* K2LiPuBr6 (P21/c): r2SCAN+U net magnetic moment μ 0.5 μB/atom